{"compound": "C9H6O3W", "space_group": "P2_1/m", "method": "r2SCAN+rVV10 shifted to the HSE06 gap", "static index of refraction (electronic only)": 2.04, "high-frequency relative permittivity": 4.17, "refractive index at a wavelength of 589 nm": 2.16, "Δn(λ → ∞)": 0.141, "589 nm birefringence": 0.225, "constringence": 11}
{"compound": "KVO6S", "space_group": "P2_12_12_1", "method": "r2SCAN shifted to the HSE06 gap", "static index of refraction (electronic only)": 1.83, "high-frequency relative permittivity": 3.34, "refractive index at a wavelength of 589 nm": 1.88, "Δn(λ → ∞)": 0.092, "589 nm birefringence": 0.102, "constringence": 18}
{"compound": "huntite-type YGa3(BO3)4", "space_group": "R32", "method": "r2SCAN shifted to the HSE06 gap", "static index of refraction (electronic only)": 1.77, "high-frequency relative permittivity": 3.13, "refractive index at a wavelength of 589 nm": 1.79, "Δn(λ → ∞)": 0.062, "589 nm birefringence": 0.065, "constringence": 67}
{"compound": "CH7N7O4", "space_group": "P-1", "method": "r2SCAN+rVV10 shifted to the HSE06 gap", "static index of refraction (electronic only)": 1.71, "high-frequency relative permittivity": 2.92, "refractive index at a wavelength of 589 nm": 1.75, "Δn(λ → ∞)": 0.402, "589 nm birefringence": 0.454, "constringence": 23}
{"compound": "RbKCuBr4", "space_group": "P21/m", "method": "r2SCAN+rVV10 shifted to the HSE06 gap", "static index of refraction (electronic only)": 2.00, "high-frequency relative permittivity": 4.01, "refractive index at a wavelength of 589 nm": 2.31, "Δn(λ → ∞)": 0.555, "589 nm birefringence": 1.270, "threshold energy for direct absorption of 1 per micrometer [eV]": 1.85}
{"compound": "manganese vanadium oxide (Mn2VO5)", "space_group": "C2/c", "method": "r2SCAN+U shifted to the HSE06 gap", "static index of refraction (electronic only)": 2.36, "high-frequency relative permittivity": 5.57, "refractive index at a wavelength of 589 nm": 2.99, "Δn(λ → ∞)": 0.252, "589 nm birefringence": 1.114, "threshold energy for direct absorption of 1 per micrometer [eV]": 1.96}
{"compound": "francium yttrium selenide (FrYSe2)", "space_group": "R-3m", "method": "r2SCAN+rVV10 shifted to the HSE06 gap", "static index of refraction (electronic only)": 2.31, "high-frequency relative permittivity": 5.34, "refractive index at a wavelength of 589 nm": 2.47, "Δn(λ → ∞)": 0.040, "589 nm birefringence": 0.049, "constringence": 10}
{"compound": "barium rhodium tantalum oxide (BaRhTaO6)", "space_group": "P312", "method": "r2SCAN shifted to the HSE06 gap", "static index of refraction (electronic only)": 2.71, "high-frequency relative permittivity": 7.33, "Δn(λ → ∞)": 0.948, "589 nm birefringence": 2.073, "threshold energy for direct absorption of 1 per micrometer [eV]": 1.40}